Calculated properties

film of Cd(0001) on RhSi(110) (FeSi type) by r²SCAN+rVV10 → work of separation W_sep 1.57 J/m^2, equilibrium contact angle 0 degrees, interfacial distance 1.81 Å
In(101) on a Ru2B3(10-12) substrate, coincidence cell 3 by r²SCAN+rVV10 → work of separation W_sep 2.41 J/m^2, shortest interfacial contact distance 2.41 Å, ΔΦ (film relative to the substrate) -1.03 eV
BaGeF6(11-20) on a CuInO2(01-12) substrate by r²SCAN+rVV10 → work of separation W_sep 0.749 J/m^2, shortest interfacial contact distance 2.30 Å, interface dipole potential step ΔV 0.0688 eV
Mg2SiO4(101) on a hexagonal GaN(10-10) substrate by r²SCAN+rVV10 → work of separation W_sep 1.76 J/m^2, shortest interfacial contact distance 1.93 Å, interface dipole potential step ΔV -1.38 eV
film of Pt(111) on Y2SiO5(−111) (X2 oxyorthosilicate type) by r²SCAN+rVV10 (remark: this method failed a lab check: a work of adhesion's change between two substrates) → work of separation W_sep 1.21 J/m^2, Wad (capped at 2γ_metal) 1.21 J/m^2, equilibrium contact angle 115 degrees
AgGaSe2(103) on an AgInSe2(103) substrate by r²SCAN+rVV10 → ideal work of separation 1.21 J/m^2, shortest interfacial contact distance 2.41 Å, interfacial dipole shift -0.30 eV
P-4m2 CdZnTe2(001) [zincblende (100)] on Pm-3m BaSnO3(100) by r²SCAN+rVV10 → work of separation W_sep 0.963 J/m^2, shortest interfacial contact distance 2.01 Å, interface dipole potential step ΔV 0.884 eV
Sb2S3(100) on a Sr2Ta2O7(010) substrate by r²SCAN+rVV10 → work of separation W_sep 0.41 J/m^2, shortest interfacial contact distance 2.52 Å, interface dipole potential step ΔV -0.02 eV
Zr3Al3C5(0001) on a LiI(100) substrate by r²SCAN+rVV10 (remark: this method failed a lab check: work of separation) → work of separation W_sep 0.445 J/m^2
TaRu(101) on a Ba2ZrO4(001) substrate by r²SCAN+rVV10 (remark: this method failed a lab check: work of separation) → work of separation W_sep 1.67 J/m^2
Fm-3m LaSb(100) on P63mc CdS(10-10) by r²SCAN+rVV10 (remark: this method failed a lab check: work of separation) → work of separation W_sep 0.79 J/m^2
Au(111) on GaN(10−10) (wurtzite structure) by r²SCAN+rVV10 (remark: this method failed its lab check) → work of separation W_sep 1.68 J/m^2, Wad (capped at 2γ_metal) 1.68 J/m^2, equilibrium contact angle 68 degrees
Cmcm YGe(001) on P6/mmm SrPd5(10-10) by r²SCAN+rVV10 → work of separation W_sep 3.64 J/m^2, shortest interfacial contact distance 2.36 Å, ΔΦ (film relative to the substrate) -1.96 eV
BP(100) on a GeS(100) substrate by r²SCAN+rVV10 → work of separation W_sep 2.11 J/m^2, shortest interfacial contact distance 1.83 Å, interface dipole potential step ΔV 0.32 eV
film of Bi(0001) on TiSi2(010) (C49 structure) by r²SCAN+rVV10 → work of separation W_sep 0.83 J/m^2, equilibrium contact angle 0 degrees, interfacial distance 2.30 Å
NiFe2O4(100) [spinel (110)] on a CoAl2O4(110) substrate by r²SCAN+rVV10 → work of separation W_sep 4.26 J/m^2, shortest interfacial contact distance 1.88 Å, interface dipole potential step ΔV -0.36 eV